Calculated properties

r2SCAN+U, with faces that a learned potential relaxed and DFT didn't predicts that NiCaSi2O6 clinopyroxene has an energy of formation of a 5 nm nanocrystal based on surface slabs optimised with an ML potential instead of DFT of -2.770 eV atom⁻¹.
r2SCAN+rVV10, with faces that a learned potential relaxed and DFT didn't predicts that CaF2 in P-62m, No. 189 has an energy of formation of a 5 nm nanocrystal based on surface slabs optimised with an ML potential instead of DFT of -4.185 eV atom⁻¹.